DFT results

Crystal  Symmetry  Theory  Result
LaPt₂Al₄Si  P4/nmm  r²SCAN  density of states at the Fermi energy including spin-orbit interaction 0.38 per eV per atom; cohesive energy E_c including the spin-orbit interaction 5.17 eV per atom
YAu₂Sb  I4/mmm  r²SCAN  density of states at the Fermi energy including spin-orbit interaction 0.38 per eV per atom
V2AuN  R-3m  r²SCAN  density of states at the Fermi energy including spin-orbit interaction 0.41 per eV per atom
Ni₂PtGe₄  R3̄m  r²SCAN  density of states at the Fermi energy including spin-orbit interaction 0.31 per eV per atom
La₂RhSn₈  P4/mmm  r²SCAN  density of states at the Fermi energy including spin-orbit interaction 0.34 per eV per atom
Pt₂InGe₂  C2/m  r²SCAN  density of states at the Fermi energy including spin-orbit interaction 0.23 per eV per atom
YScMg₂Au₄  R3̄m  r²SCAN  density of states at the Fermi energy including spin-orbit interaction 0.48 per eV per atom
Y4Bi2Sb  I-42d  r2SCAN+rVV10  density of states at the Fermi energy including spin-orbit interaction 0.41 per eV per atom
Ta14W  P42/mnm  r²SCAN  density of states at the Fermi energy including spin-orbit interaction 0.66 per eV per atom; cohesive energy E_c including the spin-orbit interaction 7.54 eV per atom
Tl₆PuO₁₂  R3̄  r²SCAN  density of states at the Fermi energy including spin-orbit interaction 0.22 per eV per atom
YAuIn  P6̄2m  r²SCAN  density of states at the Fermi energy including spin-orbit interaction 0.32 per eV per atom
Y2Pd3GaSn4  P-4m2  r²SCAN  density of states at the Fermi energy including spin-orbit interaction 0.23 per eV per atom
HgZrS2  P2/m  r2SCAN+rVV10  density of states at the Fermi energy including spin-orbit interaction 0.22 per eV per atom
CuHgInTe₃  Cm  r2SCAN+rVV10  density of states at the Fermi energy including spin-orbit interaction 0.001 per eV per atom
Ag4Au4Al  I4/mmm  r²SCAN  density of states at the Fermi energy including spin-orbit interaction 0.28 per eV per atom
Ag₂BiO₃  Pnna  r²SCAN  density of states at the Fermi energy including spin-orbit interaction 0.05 per eV per atom
Sr₃NiIr₂O₉  P3̄m1  r2SCAN+U  density of states at the Fermi energy including spin-orbit interaction 0.21 per eV per atom
Ca₂LaPt  Pnma  r²SCAN  density of states at the Fermi energy including spin-orbit interaction 0.95 per eV per atom; cohesive energy E_c including the spin-orbit interaction 3.90 eV per atom
HoHg  Pm3̄m  r²SCAN  density of states at the Fermi energy including spin-orbit interaction 0.66 per eV per atom
Zr₂IrPt₅  Pbam  r²SCAN  density of states at the Fermi energy including spin-orbit interaction 0.43 per eV per atom; cohesive energy E_c including the spin-orbit interaction 6.44 eV per atom
Tl₂Cr₃Se₆  C2/m  r²SCAN  density of states at the Fermi energy including spin-orbit interaction 0.27 per eV per atom
PtAgAu₂  Cm  r²SCAN  density of states at the Fermi energy including spin-orbit interaction 0.38 per eV per atom
Co₂Sn₃  R3̄c  r²SCAN  density of states at the Fermi energy including spin-orbit interaction 0.42 per eV per atom
LaPaPt₂Ge₂  P3̄m1  r²SCAN  density of states at the Fermi energy including spin-orbit interaction 0.41 per eV per atom